Simulation summary

Q: What does LAK give for MgAg2PbSe4 [I-42m] (remark: doubtful: it includes the strain energy of another functional's geometry)?
A: The energy of formation is -0.50 eV/atom.